According to HSE06, on the structure from r2SCAN, Na3LiWO5 (space group P-1) has an electronic permittivity in HSE06 of 3.09.